Computed values

According to r²SCAN and r²SCAN+rVV10, BiTeSe (C2/m) has a highest infrared-active longitudinal optical mode frequency of 179 1/cm.
At the r2SCAN meta-GGA level, lanthanum diphosphide (Cc) shows a highest infrared-active longitudinal optical mode frequency of 445 1/cm.
According to r²SCAN+U and HSE06, Mg(VO)2(PO4)2 (C2/m) has a highest infrared-active longitudinal optical mode frequency of 1295 1/cm.
According to r²SCAN and r²SCAN+rVV10, potassium tetrabromoplatinate(II) (P4/mmm) has a highest infrared-active longitudinal optical mode frequency of 233 1/cm.
At the r²SCAN+rVV10 and HSE06 level, neptunium tribromide (P63/m) shows a highest infrared-active longitudinal optical mode frequency of 164 1/cm.
According to r2SCAN meta-GGA, Ca4O3F2 (C2/m) has a highest infrared-active longitudinal optical mode frequency of 566 1/cm.
At the r²SCAN and r²SCAN+rVV10 level, SrCa2Se3 (Immm) shows a highest infrared-active longitudinal optical mode frequency of 254 1/cm.
According to r2SCAN meta-GGA, Li2Cr2O7·2H2O (C2/c) has a highest infrared-active longitudinal optical mode frequency of 3572 1/cm.
At the r2SCAN meta-GGA level, rubidium peroxide (Immm) shows a highest infrared-active longitudinal optical mode frequency of 302 1/cm.
At the r2SCAN meta-GGA level, Bi6SeO12 (R-3) shows a highest infrared-active longitudinal optical mode frequency of 651 1/cm.
According to PBEsol+U, nickel trifluoride (R-3) has a highest infrared-active longitudinal optical mode frequency of 655 1/cm.
At the r2SCAN meta-GGA level, Sr4GeN4 (C2/c) shows a highest infrared-active longitudinal optical mode frequency of 655 1/cm.